{"formula": "CdHgZn2Te4", "sg": "Pmm2", "case": "Pm order with 62% unlike pairs", "xc": "r²SCAN", "relative energy vs. the Pm ordering with 46% heteroatomic pairs [meV per atom]": 2.727}